DFT results

compound & symmetry & system & functional & energy of substitution [eV] \\
\hline
AlB2-type HfB2 & P6/mmm & W substituting for Hf, 1 in 8 & LDA & 2.66 \\